Calculated properties

Formula & Symmetry & Method & Result \\
\hline
EuGa₂ & P6/mmm, hexagonal & r2SCAN & largest sphere-integrated spin magnetisation 6.82 μ_B \\
AuS₂O₆F₂ & P-1, triclinic & r2SCAN+rVV10 & largest sphere-integrated spin magnetisation 0.55 μ_B \\
Sc₄FeAl & C2/c, monoclinic & r2SCAN & largest sphere-integrated spin magnetisation 2.11 μ_B \\
LaCoP & P6₃/mmc, hexagonal & r2SCAN & largest sphere-integrated spin magnetisation 1.02 μ_B \\
Li8TaO6 & P-1 & r2SCAN & largest sphere-integrated spin magnetisation 0.37 μ_B \\
Ru₂NbSn & I4/mmm, tetragonal & r2SCAN & largest sphere-integrated spin magnetisation 0.55 μ_B \\
VCr₂Co₅ & I4/mmm, tetragonal & r2SCAN & largest sphere-integrated spin magnetisation 2.58 μ_B \\
Fe₂ZrF₈ & C2/m, monoclinic & r2SCAN+U & largest sphere-integrated spin magnetisation 3.43 μ_B \\
NaAm3TaO6 & R-3c & r2SCAN & largest sphere-integrated spin magnetisation 6.03 μ_B; energy of the lowest competing magnetic order relative to the lowest altermagnetic order -12 meV per magnetic atom \\
C₁₈H₁₂MnN₂O₄ & P-1, triclinic & r2SCAN+rVV10 & largest sphere-integrated spin magnetisation 4.07 μ_B \\
TlAgOsCl₆ & C2, monoclinic & r2SCAN+rVV10 & largest sphere-integrated spin magnetisation 1.13 μ_B \\
C8H2Mn2O6 & R-3 & r2SCAN+rVV10 & largest sphere-integrated spin magnetisation 4.05 μ_B \\
BaMg₂CoGa & P4/mmm, tetragonal & r2SCAN & largest sphere-integrated spin magnetisation 1.18 μ_B \\
Sc4FeRu3 & I4/mmm & r2SCAN & largest sphere-integrated spin magnetisation 2.74 μ_B \\
K₄BaNp₃O₁₂ & Im-3m, cubic & r2SCAN+U & largest sphere-integrated spin magnetisation 0.95 μ_B \\
V₂Pd₂Pt & Cmmm, orthorhombic & r2SCAN & largest sphere-integrated spin magnetisation 1.24 μ_B \\
Sr₃Cu₂Fe₂O₅S₂ & I4/mmm, tetragonal & r2SCAN & largest sphere-integrated spin magnetisation 3.58 μ_B \\
Na₂PaUSe₄ & P2/m, monoclinic & r2SCAN+rVV10 & largest sphere-integrated spin magnetisation 2.62 μ_B \\
FePd6Bi & Fm-3m & r2SCAN & largest sphere-integrated spin magnetisation 3.61 μ_B \\
Sc₅Hf₅Sn₆ & Amm2, orthorhombic & r2SCAN & largest sphere-integrated spin magnetisation 0.16 μ_B; mean spin-splitting energy over the uppermost 1 eV of the occupied bands 0.005 eV; average spin splitting within 1 eV above the conduction band minimum 0.010 eV \\
Mn₂Ni & Pnma, orthorhombic & r2SCAN & largest sphere-integrated spin magnetisation 3.70 μ_B; energy of the lowest competing magnetic order relative to the lowest altermagnetic order -51 meV per magnetic atom \\
HfFe₆Sn₆ & P6/mmm, hexagonal & r2SCAN & largest sphere-integrated spin magnetisation 2.70 μ_B; energy of the lowest competing magnetic order relative to the lowest altermagnetic order -295 meV per magnetic atom \\
Cu3O4 & Ibam & r2SCAN & largest sphere-integrated spin magnetisation 0.93 μ_B; energy of the lowest competing magnetic order relative to the lowest altermagnetic order -66 meV per magnetic atom \\
Ru₂MnGa & P4/mmm, tetragonal & r2SCAN & largest sphere-integrated spin magnetisation 3.17 μ_B \\
Ba₃Rh₂O₇ & I4/mmm, tetragonal & r2SCAN & largest sphere-integrated spin magnetisation 0.56 μ_B \\
LaAmCl4 & C2/c & r2SCAN+rVV10 & largest sphere-integrated spin magnetisation 6.59 μ_B \\
Cu₃Cr₈GeS₁₆ & R3m, rhombohedral & r2SCAN & largest sphere-integrated spin magnetisation 2.75 μ_B \\
Cs₂RhVS₄ & Fddd, orthorhombic & r2SCAN+rVV10 & largest sphere-integrated spin magnetisation 0.99 μ_B \\
La₂Fe₂Al & Cmmm, orthorhombic & r2SCAN & largest sphere-integrated spin magnetisation 2.55 μ_B \\
orthorhombic UB₂C & - & r2SCAN & largest sphere-integrated spin magnetisation 1.46 μ_B \\
TiTaO₄ & I4₁md, tetragonal & r2SCAN+U & largest sphere-integrated spin magnetisation 0.68 μ_B; energy of the lowest competing magnetic order relative to the lowest altermagnetic order -11 meV per magnetic atom \\
CoRhIr & P3m1, trigonal & r2SCAN & largest sphere-integrated spin magnetisation 2.10 μ_B \\